First-principles data

Calculations on Fe8Co in I4/mmm with DFT-r2SCAN yield a magnetic moment of 23.03 μB/formula unit.